With r²SCAN, we obtain for Ag7Zn5 (space group C2/m) an average Ag Bader charge of -0.16 e and an average Zn Bader charge of 0.22 e. Calculations on Hf2TaAl (space group P4/mmm) with r²SCAN yield an average Hf Bader charge of 0.74 e, an average Ta Bader charge of -0.87 e and an average Al Bader charge of -0.61 e.